Simulation summary

InAs₀.₉₃₇₅Sb₀.₀₆₂₅/AlAs₀.₅Sb₀.₅ interface grown on GaSb(001); HSE06+SOC; electron barrier from the first layer into the second: 1.06 eV; hole barrier from the first layer into the second: 0.0472 eV; calculated first layer's gap: 0.208 eV; calculated second layer's gap: 1.32 eV
monoclinic K₄Np₃O₁₂Sc (C2/m, #12); r2SCAN+U; magnetisation: 0.078 T
rhombohedral AgAu₂Mg₄Rh (R-3m, #166), neutral Mg vacancy defect (Vac_{Mg}) (next to 1 Ag, 4 Au, 6 Mg and 3 Rh), vs. pure elements, 32 atoms/cell; SevenNet-l3i5 (machine-learned potential); defect formation energy: 1.1 eV
monoclinic Ba₂Cu₂SSeTe (Cm, #8), +2% (001) biaxial strain; r2SCAN meta-GGA; calculated smallest direct gap: 1.214 eV
orthorhombic Ni₃PtSi₃Ti (Cmm2, #35); PET-OMat-S (machine-learned potential) (remark: doubtful: the cell and its end members may not have kept one structure); energy of mixing from Ni4TiSi3 and Pt4TiSi3 in the Cmm2 structure: 36.26 meV/atom
orthorhombic HfMn₂O₈W (Cmmm, #65); r2SCAN+U; calculated band gap: 1.4 eV
tetragonal Al₅NbTi₂ (I4/mmm, #139); AM05; density of states within about 0.4 eV of the Fermi level: 0.618 states/eV per atom
trigonal BaCaGe₂Zn₂ (P-3m1, #164); r2SCAN meta-GGA; lattice constant a: 4.349 Å; lattice constant c: 8.926 Å; density: 5.150 g/cm³; mean distance to the nearest neighbour: 2.786 Å
rhombohedral AlCdPSe (R3m, #160); B1WC; volume: 23 Å³/atom
monoclinic As₄CdZn (P2₁/c, #14); HSE06 hybrid DFT; calculated band gap: 0.5 eV
rhombohedral Li₃S₈Sc₅ (R-3m, #166); r2SCAN meta-GGA; energy of formation: -2.1 eV/atom
trigonal SSeZr (P3m1, #156); BLYP (remark: it relaxed far from the starting structure); calculated least direct gap: 1.29 eV
In₁₁Si₂₁Te₆₈ glass (at.%); r2SCAN+rVV10 (remark: a learned potential made the glass); density: 4.87 g/cm³
monoclinic K₃NaSi₄ (P2₁/c, #14); r2SCAN meta-GGA; bulk modulus: 18 GPa
Ta5Si3B (P63/mcm); r2SCAN meta-GGA; interband ε2 (3 eV): 15; interband ε2 (5 eV): 11
trigonal SeSn₃Te₂ (10-12) surface (P-3m1, #164), terminated by SeSn3Te2 over SeSn3Te2; r2SCAN+rVV10; outer atoms move out from slab middle (Sn): -0.13 Å; outer atoms move out from slab middle (Te): -0.01 Å; outer atoms move out from slab middle (Se): -0.17 Å
monoclinic AuF (P2₁/m, #11); r2SCAN+rVV10; energy of formation: -0.7 eV/atom
AgNb3VS8 (R3m); r2SCAN+rVV10; states at the Fermi level: 0.36 per eV per atom
orthorhombic Ba₂IrN₂Pt (Pmmm, #47); r2SCAN meta-GGA; permittivity at 633 nm (ε1): 0.25; permittivity at 633 nm (ε2): 4.8
tetragonal KO₂SU (P4mm, #99); r2SCAN meta-GGA; nearest neighbours (U–O): 2.13 Å; nearest neighbours (U–S): 2.67 Å; nearest neighbours (K–S): 3.04 Å
tetragonal BrCs₂F₅KMo (I4mm, #107); M08-HX; calculated band gap: 5.9 eV
tetragonal AmBa₄O₅ (I4, #79); r2SCAN meta-GGA; resistivity times mean free path along worst axis: 752 ×10⁻¹⁶ Ω m²
orthorhombic Al₆NbTi₅ (0 0 1) surface (Immm, #71), thickness t = 5.9 Å; DFT (PBEsol); work function: 4.1 eV
rhombohedral Cd₅STe₄ (R3m, #160); HSE06+D3; volume: 32 Å³/atom
hexagonal BeLa₃S₇Sb (P6₃, #173); r2SCAN meta-GGA; mean Bader charge (La): 1.95 e; mean Bader charge (Be): 1.68 e; mean Bader charge (Sb): 1.12 e; mean Bader charge (S): -1.24 e
C27H27NO4 (P1); r2SCAN+rVV10; energy above hull: 172 meV/atom; cohesive energy: 5.03 eV/atom; density: 1.40 g/cm³
orthorhombic Ca₂O₄Sn (Pbam, #55), Ca on the Sn site (Ca_{Sn}); r2SCAN with HSE06 band edges; transition level above valence band (-1/-2): 2.11 eV; transition level below conduction band (-1/-2): 2.39 eV
hexagonal Dy₃GaNiSe₇ (P6₃, #173); r2SCAN meta-GGA; bulk over shear modulus: 1.85; longitudinal sound speed: 3.77 km/s; transverse sound speed: 2.11 km/s; mean sound speed: 2.35 km/s; Debye temperature: 246 K; minimum lattice thermal conductivity: 0.55 W/(m K)
Zr₆₂N₃₈ glass (at.%); r2SCAN meta-GGA (remark: a learned potential made the glass; some cells are partly ordered; this method failed its lab check); total thermal conductivity (600 K): 6.04 W/(m K)
orthorhombic O₃Te (Pnna, #52), temp. 600 K; r2SCAN meta-GGA; lattice thermal conductivity: 9.4 W/(m K); isotopically pure lattice thermal conductivity: 9.5 W/(m K); lattice thermal conductivity in 100 nm grains: 5.7 W/(m K); lattice thermal diffusivity: 3.2 mm²/s; isochoric heat capacity: 2.89 MJ/(m³ K); heat capacity weighted anharmonic linewidth percent of frequency: 2.2
trigonal CsPb₂RbSb₂ (P3m1, #156); r2SCAN+rVV10; energy above hull: 14 meV/atom; cohesive energy: 2.66 eV/atom; density: 5.91 g/cm³; formation energy with spin-orbit coupling: -0.425 eV/atom
pyrochlore Lu₂O₇Sn₂; r2SCANh; net moment: 0.0 μB/atom